First-principles data

DFT-PBEsol predicts that Sr₄Hf₃O₁₀ (space group I4/mmm) (external pressure of 15 GPa) has a hole eff. mass (directional harmonic avg.) of 1.284 m_0. DFT (r2SCAN) predicts that Ta4Cr3 (space group P6/mmm) has a chromium electric field gradient (Vzz) of -2.21 ×10²¹ V/m², a (Vxx − Vyy)/Vzz at the Cr site of 0.57, an absolute value of the nuclear quadrupole coupling constant of chromium of 8.01 MHz and a frequency of the uppermost Cr NQR line of 4.21 MHz. r²SCAN with HSE06's shift gives amorphous Si-Al-P-O (cation ratio Si:Al:P = 67:26:7) (remark: a learned potential made the glass) a calculated Eg (Tauc) of 6.915 eV and an index of refraction at 633 nm of 1.470. DFT (r2SCAN) gives PtAl4Ge (space group P4/mmm) a Fermi-level density of states g(EF) in the presence of SOC of 0.20 per eV per atom. hybrid DFT (HSE06) predicts that SiAsS3 (space group C2/m) has a calculated bandgap energy of 2.41 eV. DFT (r2SCAN) predicts that SmFeSi (space group P4/nmm) has a maximum sphere-projected spin moment ms without 4f moments of 2.41 μB. DFT (r2SCAN) gives Hf₄Co₂IrCu (space group R3̄m) a magnetisation μ0M of 0.18 T and an electron spin polarisation at εF of 67 %. r²SCAN+U predicts that CsV(SO₄)₂ (space group P3̄) has an average on-site plus induced spin moment μs per V of 2 μB. DFT (r2SCAN) gives LaMn₂C₂ (space group I4/mmm) a shear modulus μ of 75.1 GPa, a modulus of elasticity in tension of 192 GPa, a Poisson's ratio of 0.28, a mass density of 6.99 g/cm^3, a bulk modulus B of 143 GPa and a universal elastic anisotropy index of 1.0. DFT (r2SCAN) predicts that Sr2AgAu6Ge (space group C2/m) has an unscreened intraband plasma energy of 3.79 eV, a lowest unscreened intraband plasma energy over electric-field directions of 2.76 eV, a LSPR quality factor −ε′/ε″ (λ = 633 nm) of 0.67, a solar absorptance αs (opaque) of 35 %, a VLT (10 nm film) of 31 % and a spectral width of the hyperbolic regime of 0.00 eV. r²SCAN+SOC gives electron transport in In₂MoO₆ (space group P4₂/mnm) a maximum PF/τ at 300 K of 3.9 ×10¹⁰ W/(m K² s), a maximum PF/τ at 600 K of 11 ×10¹⁰ W/(m K² s) and a maximum PF/τ at 900 K of 19 ×10¹⁰ W/(m K² s). PBE+D3 gives Na₂ZnGe₂S₆ (space group Cc) an a-axis length of 7.173 Å, a b-axis lattice constant of 12.308 Å, a cell length c of 11.383 Å and a β of 99.69 °. DFT (r2SCAN) gives Th₂Tl (110) (space group I4/mcm) (terminated by 2 Th over Th) a work function φ of 2.84 eV. DFT (r2SCAN) gives the 119Sn Mössbauer spectrum of ZrGaSn (space group Cmcm) a Sn isomer shift δ (vs. CaSnO₃ or SnO₂) of 1.90 mm/s, a Sn quadrupole splitting of 1.12 mm/s, a tin electric field gradient (Vzz) of -13.4 ×10²¹ V/m² and a (Vxx − Vyy)/Vzz at the Sn site of 0.23. r²SCAN+rVV10 with HSE06 band edges predicts that the Va_N defect in C₂₀H₄₄Li₂N₄ (space group P1̄) (Wyckoff position 2i (0.11, 0.59, 0.21), chemical potentials set by the decomposition products) (remark: further charges may be stable) has a charge-state +1 formation energy (EF at the VB maximum) of -0.32 eV, a charge-state 0 formation energy (EF at the VB maximum) of 2.35 eV and a charge-state -1 formation energy (EF at the VB maximum) of 4.99 eV. DFT (r2SCAN) predicts that Ni₂ZnSi₂ (space group P3̄m1) has a ΔEf of -0.38 eV per atom. DFT (r2SCAN) gives Sc3ZrNi2 (space group Pmc21) an average Sc Bader charge of 1.33 e, an average Zr Bader charge of 1.01 e and an average Ni Bader charge of -2.50 e. DFT (r2SCAN) predicts that chalcopyrite beryllium silicon nitride has a mass density of 3.24 g/cm^3, a formation energy with respect to competing phases of -143 meV atom⁻¹ and a crystal binding energy relative to isolated atoms of 5.90 eV per atom. Experimentally, BeSiN2 (wurtzite, P63mc) has a density of 3.24 g/cm³ (X-ray density). DFT-PBEsol gives Mg₂NiO₄ (space group Imma) a calculated ε(lowest unoccupied) − ε(highest occupied) of 0.111 eV. r²SCAN with HSE06 band edges gives the Mg_Cu defect in CuGaSeS (space group I2₁2₁2₁) (at the chemical potential limit most favorable to the defect) a charge-state +1 formation energy (EF at the VB maximum) of -0.29 eV, a charge-state 0 formation energy (EF at the VB maximum) of 1.43 eV and a charge-state -1 formation energy (EF at the VB maximum) of 3.69 eV. r²SCAN+rVV10 gives KNaTlSb (space group F4̄3m) an energy above the convex hull of 75 meV atom⁻¹, a crystal binding energy relative to isolated atoms of 2.17 eV per atom, a mass density of 5.30 g/cm^3 and a formation energy E_f calculated with spin–orbit coupling (SOC) of -0.364 eV per atom. DFT (r2SCAN) gives SrNiZnGa (space group R3m) a gallium electric field gradient (Vzz) of 11.5 ×10²¹ V/m², a (Vxx − Vyy)/Vzz at the Ga site of 0.00, an absolute value of the nuclear quadrupole coupling constant of gallium of 47.5 MHz and a frequency of the uppermost Ga NQR line of 23.7 MHz. DFT (r2SCAN) gives Y₃Rh₅B₂ (space group P4/mbm) a plasma frequency ωp of 4.10 eV, a root mean square (RMS) electron velocity on the Fermi surface of 5.42 ×10⁵ m/s, a ρ0 × λ of 16.7 ×10⁻¹⁶ Ω m², a lowest free-carrier plasma energy of 3.39 eV, a largest principal plasma frequency of 5.23 eV and a ρ × λ (best axis) of 10.5 ×10⁻¹⁶ Ω m². r²SCAN+rVV10 predicts that C₁₅H₁₂N₄O₄ (space group P1̄) has a hole eff. mass (16° from a) of 16 m_0 and a hole effective mass at 24° from [111] of 37 m_0.